Within revPBE, BaTiO3 [Amm2] is found to have a unit cell volume (Z = 2) of 138.8 Å³ and a volume per atom of 13.88 Å³.

Within PET-OMAD-S (machine-learned potential), ordered Si0.5Ge0.5 [No. 6] is found to have a unit cell volume of 169.9 Å³ and a number of atoms in the cell of 8.